r²SCAN gives MoPt2Si3 in Pmc21 a cell volume V of 176.5 Å³, a number of atoms in the cell of 12 and a volume per atom of 14.71 Å³. HSE06+D3(BJ) predicts that C14H9I in Pnma has a volume of the unit cell of 1062 Å³ and a number of atoms in the cell of 96. GGA-PBE predicts that BaNi5Sb3 in Cmcm, no. 63 has a conventional cell volume (Z = 4) of 669.6 Å³. r²SCAN gives As2Co3Sr in P-1, no. 2 a cell volume of 412.6 Å³ and a number of formula units Z of 4. r2SCAN+U+rVV10 gives Cl7KMo2O2 in C2/c, no. 15 a cell volume of 1196 Å³ and a number of atoms in the cell of 48. MACE-MPA-0 (machine-learned potential) predicts that O4Sc2Zn in Fd-3m, no. 227 has a volume of the conventional unit cell of 685.9 Å³ and a number of atoms in the cell of 56. r²SCAN predicts that CuSe2Sr in Cmcm, no. 63 has a cell volume V of 420.9 Å³ and a number of formula units Z of 4. r²SCAN gives FNY2 in R-3m, no. 166 a unit cell volume (hexagonal axes) of 184.3 Å³ and a number of atoms in the cell of 12. EAM (force field) gives Cu3FePt in Cm, no. 8 a unit cell volume of 122.1 Å³ and a number of formula units Z of 2. PET-OMat-S (machine-learned potential) gives Co2NiRuSi8 in Cm, no. 8 a volume of the conventional unit cell of 326.4 Å³ and a number of formula units Z of 2. SevenNet-l3i5 (machine-learned potential) gives Be2Bi3SbSi2 in C2, no. 5 a volume of the unit cell of 439.4 Å³, a number of atoms in the cell of 16 and a volume per atom of 27.46 Å³. PET-OMat-S (machine-learned potential) predicts that As3Ga4In2P3 in P1, no. 1 has a unit cell volume of 288.9 Å³, a number of atoms in the cell of 12 and a volume per atom of 24.07 Å³. r2SCAN+rVV10 predicts that CsTlBi2S4 in R-3m has a cell volume (hexagonal axes, Z = 3) of 681.6 Å³. BEEF-vdW predicts that Al7PAs4Sb2 in R3m has a unit cell volume (hexagonal axes) of 1055 Å³, a number of atoms in the cell of 42 and a volume per atom of 25.11 Å³. r2SCAN+D3 predicts that CsGdHgSe3 in Cmcm, no. 63 has a cell volume (Z = 4) of 752.6 Å³. HSE06 predicts that B-Nb2O5 in C2/c has a volume of the conventional unit cell of 336.8 Å³, a number of atoms in the cell of 28 and a volume per atom of 12.03 Å³.